r2SCAN run on FeSc₆ in #62 finished: largest sphere-integrated spin magnetic moment = 0.32 μB, mean spin-splitting energy over the uppermost 1 eV of the occupied bands = 0.019 eV, mean spin-splitting energy over the first 1 eV of the unoccupied bands = 0.015 eV, relative energy of the lowest-lying non-altermagnetic spin structure (lowest altermagnet taken as zero) = 2.2 meV per magnetic atom
r2SCAN+U run on NiCu₂F₈ in #60 finished: K_0 = 97 GPa
r2SCAN run on Ti₃PdTe₆ in #148 finished: mean Pd Bader volume = 18.6 Å³, mean Ti Bader volume = 11.1 Å³, mean Te Bader volume = 33.7 Å³
r2SCAN run on Ga₆Pd in #63 finished: width of the hyperbolic region = 0.00 eV, average interband dielectric loss factor ε″ over the 800–2500 nm band = 78
r2SCAN run on Ba4Sn3O10 in I4/mmm finished: main Raman peak position = 548 cm⁻¹, percentage share of the strongest Raman line in the spectrum's area = 43, Raman efficiency (strongest line) = 91 ×10⁻⁹ per cm per sr, Raman scattering efficiency integrated over the whole spectrum = 210 ×10⁻⁹ per cm per sr, ⟨ε_∞⟩ = 4.18
r2SCAN+rVV10 run on WTa3Se8 in P-6m2 finished: V/N = 22.0 Å³/atom
r2SCAN+rVV10 with HSE06 band edges run on AlIn₃Sb₄ in #121, V(Sb), under the most favorable growth conditions for the defect (remark: further charges may be stable) finished: formation energy at the VBM for charge state -3 = 4.31 eV
r2SCAN+rVV10 run on C₅H₄CoNO₃P in #14 finished: electron effective mass along the a axis = 2.0 m_0, effective electron mass in the b direction = 16 m_0, conduction-band effective mass normal to the (001) plane = 34 m_0